DFT results

β-MnTe$_{2}$O$_{5}$, V$_{\mathrm{O}}^{×}$ defect, 8d site (0.19, 0.21, 0.19), O-rich conditions by r2SCAN+U => Δμ$_{tot}$ 0.0 μ_B
HfZr3O8 (P-1), neutral Hf vacancy, Hf-rich by DFT-r2SCAN => Δμ$_{tot}$ 0.0 μ_B
ZnV$_{2}$O$_{4}$ (zinc vanadium oxide) (I4$_{1}$/a), v$_{\mathrm{Zn}}^{×}$ defect, Zn-rich regime by r2SCAN+U => Δμ$_{tot}$ 0.0 μ_B
Sr$_{3}$ZnCoO$_{6}$ (strontium zinc cobalt oxide) (C2/c), V$_{\mathrm{O}}^{×}$ defect, Wyckoff site 8f, x = 0.07, y = 0.34, z = 0.04, O-rich chemical potential by r2SCAN+U => Δμ$_{tot}$ 2 μ_B
SrGe(PO$_{4}$)$_{2}$ (C2/m), V$_{\mathrm{Ge}}^{×}$ defect, Ge-rich regime by DFT-r2SCAN => Δμ$_{tot}$ 0.0 μ_B
La2ZnO4 (Pnma), neutral Zn vacancy, Zn-rich by DFT-r2SCAN => Δμ$_{tot}$ 0.0 μ_B
SrY$_{2}$Si$_{3}$O$_{10}$ (P-1), V$_{\mathrm{Y}}^{×}$ defect, Y-rich chemical potentials, position 2i, (x, y, z) = (0.36, 0.75, 0.99) by DFT-r2SCAN => Δμ$_{tot}$ 1 μ_B
α-NiMoO$_{4}$, V$_{\mathrm{Ni}}^{×}$ defect, 4g (0, 0.19, 0), nickel-rich growth by r2SCAN+U => Δμ$_{tot}$ -4 μ_B